DFT results

YFe2Ge2 (I4/mmm, tetragonal) / r2SCAN / formation energy -0.5 eV/atom
CrIr3 (Pm-3m) / PBE / formation energy -0.2 eV/atom